First-principles data

crystal & system & functional & perpendicular relaxation of the outermost barium atoms away from the slab's central plane [angstrom] & perpendicular relaxation of the outermost oxygen atoms away from the slab's central plane [angstrom] \\
\hline
apatite-type Ba$_{10}$P$_{6}$O$_{24}$S(01$\bar{1}$2) slab & top layer BaO (out of Ba$_{3}$O), then O, O (out of PO$_{3}$), a half layer of Ba, PO$_{2}$ (out of PO$_{3}$), 2 Ba (out of Ba$_{3}$O) and Ba & r²SCAN & -0.16 & -0.02 \\